r²SCAN+rVV10 run on ZrI₃(213̄0) (space group P6₃/mcm, hexagonal), top layer 0.5 I (out of ZrI), then half a plane of I, half a plane of I, ZrI₀.₅ (out of ZrI) and I finished: work function = 3.95 eV
GGA-PBEsol run on Hf4NbN5 (space group I4/m), (001) surface finished: work function = 2.49 eV
GGA-PBEsol run on YNi₂Sb₂, thin film exposing the (100) face, thickness ≈ 9 Å, indices referred to the ordered cell, Pd substituted for the outermost Ni finished: work function = 4.35 eV
r²SCAN run on LaAg₃Au(100) (space group P2₁/m, monoclinic) finished: work function = 3.74 eV
r²SCAN run on V₄AlC₄(100) (space group I4/m, tetragonal) finished: work function = 4.27 eV
r²SCAN run on Sc₈C₂N₃(001) (space group C2/m, monoclinic) finished: work function = 4.33 eV
HSE run on SrPtZn (space group P-6m2), (11-20) surface, 8.6 Å film finished: work function = 3.01 eV
r²SCAN run on CoSn(110) (space group P2₁3, cubic) finished: work function = 4.50 eV
r²SCAN run on W₂Ga₅(100) (space group P4/mbm, tetragonal), top layer half a plane of Ga, then Ga and W finished: work function = 4.73 eV
r²SCAN+rVV10 run on Ge₂Te₃(011̄5) (space group R3̄m, rhombohedral) finished: work function = 5.16 eV
HSEsol run on MgScCu₂(110) (space group Fm3̄m, cubic), 6.7 Å thin film finished: work function = 3.61 eV
r²SCAN+rVV10 run on Gd2NBr2 (space group P-3m1), (0001) surface finished: work function = 4.35 eV
HSE06+D3(BJ) run on TaMoSe4 (space group Pmma), sheet, 1 layer finished: work function = 5.66 eV
mBEEF run on RuIr₃(110) (space group P4/mmm, tetragonal), 3.8 Å thin film finished: work function = 5.68 eV
r²SCAN run on ZrMoGe(001) (space group Pnma, orthorhombic), 4.1 Å thin film finished: work function = 4.28 eV
r²SCAN run on YPt₂In(101̄0) (space group P6₃/mmc, hexagonal), top layer YPt₂, then YPt₂ finished: work function = 3.73 eV
HSE run on LaPd₄In₂, thin film exposing the (101) face, thickness ≈ 9 Å, indices referred to the ordered cell, Cd substituted for the outermost In finished: work function = 4.29 eV
r²SCAN run on La₅Pb₃(101̄0) (space group P6₃/mcm, hexagonal), top layer LaPb, then La finished: work function = 2.94 eV
r²SCAN run on NiGaV3Se8 (space group R3m), (0001) surface, ending in Ga over Se finished: work function = 5.48 eV
r²SCAN run on La₅B₂N₆(010) (space group C2/m, monoclinic) finished: work function = 2.54 eV
r²SCAN run on delta-AuSn(101̄0) finished: work function = 4.32 eV
HSE run on MgPd₂As(001) (space group Pnma, orthorhombic), 11.2 Å thin film finished: work function = 4.55 eV
r²SCAN run on Ti₅MnSb₂(100) (space group I4/mcm, tetragonal) finished: work function = 4.00 eV
r²SCAN run on Ca₄ScZn₅(110) (space group P4/mmm, tetragonal), top layer Ca₄ScZn₅, then Ca₄ScZn₅ finished: work function = 3.20 eV